First-principles data

crystal; space group; theory; volume of the conventional unit cell (8 atoms) [Å³]
Mo1 N2 Ta1; #194; DFT-r2SCAN; 83.20